Simulation summary

Task: estimate the r2SCAN meta-GGA result for a neutral missing As atom (site 2 of 3) in In<sub>5</sub>GaP<sub>3</sub>As<sub>3</sub> [Cm] (36 atoms per supercell, pure elements as reference) (remark: doubtful).
Answer: defect formation energy 3.0 eV

Q: What does r2SCAN meta-GGA give for BiCd<sub>2</sub>PaO<sub>6</sub> [R3]?
A: The electron mass (in the ab plane) is 7.7 m_e and the electron mass (along c) is 16 m_e.

Task: estimate the r2SCAN+DMFT at 600 K result for hexagonal iron monostannide (double counting: following, bands: r2scan, kelvin: 600).
Answer: magnetic ions' share of the states at the poorer edge of the gap by DMFT, taken as 0 if there is no gap or a wide band sets it 0.00 %

Q: What does HSE06 hybrid DFT give for a N self-interstitial in amorphous Hf<sub>2</sub>Si<sub>2</sub>N<sub>2</sub>O<sub>5</sub> (remark: this method missed its lab check in oxides; a learned potential made the glass; only 2 of 6 sites gave a value)?
A: The standard deviation over sites of the vertical level above valence band (charge -2 to -1) is 0.02 eV.

Task: estimate the r2SCAN+rVV10 result for SrNiSi<sub>2</sub> [R-3m].
Answer: energy of formation -0.6 eV per atom

Q: What does r2SCAN meta-GGA give for ScMg<sub>2</sub>Pd<sub>3</sub> [P4/mmm]?
A: The elastic constant (C11) is 122 GPa, the elastic constant (C12) is 98.9 GPa, the elastic constant (C13) is 103 GPa, the elastic constant (C33) is 108 GPa, the elastic constant (C44) is 47.2 GPa and the elastic constant (C66) is 63.5 GPa.

Task: estimate the r2SCAN meta-GGA result for SrCa<sub>2</sub>Ti<sub>2</sub>O<sub>7</sub> [I4/mmm].
Answer: net moment 0.0 μB per atom

Q: What does mBJ give for Y<sub>2</sub>SiWO<sub>8</sub> [I-4]?
A: The mean electron mass is 2.38 electron masses.

Q: What does r2SCAN meta-GGA give for Ce<sub>2</sub>Cu<sub>2</sub>O<sub>2</sub>TeSe [P4mm]?
A: The electron mass (in the ab plane) is 0.81 m_e.

Task: estimate the MACE-MPA-0 (machine-learned potential) result for HfZrNi<sub>2</sub>Si<sub>2</sub>Ge<sub>2</sub> [Pm] (2/2 superlattice).
Answer: shear modulus (Hill average) 77.62 GPa, Young's modulus (Hill average) 192.3 GPa, Poisson's ratio (Hill average) 0.239, longitudinal speed of sound in a polycrystal 5.385 km/s, transverse speed of sound in a polycrystal 3.155 km/s and elastic Debye temperature 416.2 K

Q: What does r2SCAN+rVV10 give for KCd<sub>3</sub>Cl<sub>7</sub>·4H<sub>2</sub>O [P2<sub>1</sub>/m]?
A: The nearest neighbours (O–H) is 0.97 Å, the nearest neighbours (Cd–O) is 2.31 Å, the nearest neighbours (H–Cl) is 2.33 Å, the nearest neighbours (Cd–Cl) is 2.56 Å and the nearest neighbours (K–O) is 2.70 Å.

Task: estimate the r2SCAN+rVV10 result for I-42d SiO2(001) on I41/amd GdVO4(110).
Answer: work of separation 2.04 J/m², shortest distance across 1.60 Å and interface dipole 3.05 eV

Q: What does r2SCAN+rVV10 give for C<sub>4</sub>H<sub>10</sub>Cl<sub>4</sub>O<sub>2</sub>W [Cc]?
A: The nearest neighbours (H–C) is 1.09 Å, the nearest neighbours (C–O) is 1.45 Å, the nearest neighbours (W–O) is 2.15 Å and the nearest neighbours (W–Cl) is 2.32 Å.

Q: What does rev-vdW-DF2 give for Ca<sub>2</sub>SrHf<sub>2</sub>O<sub>7</sub> [I4/mmm]?
A: The mean electron mass is 0.51 electron masses.

Task: estimate the rev-vdW-DF2 result for sodium hydrogen selenide [P4/nmm].
Answer: energy of formation -0.6 eV per atom
When NaHSe (II, R-3m) is measured, the formation enthalpy is -116.3 kJ/mol.

Task: estimate the r2SCAN+rVV10 result for Cs<sub>4</sub>P<sub>3</sub> [Cmcm].
Answer: energy above hull 1 meV/atom, cohesive energy 2.52 eV/atom and density 4.06 g/cm³